{"formula": "orthorhombic CaIn6Sn2", "sg": "Fmmm, #69", "xc": "r²SCAN", "computed energy band gap [eV]": 0.00}